Calculated properties

r²SCAN gives Sc<sub>9</sub>Mg<sub>3</sub>O<sub>2</sub> (space group P-3m1, trigonal) a unit-cell volume (14 atoms) of 277.9 Å³ and a volume per atom of 19.85 Å³.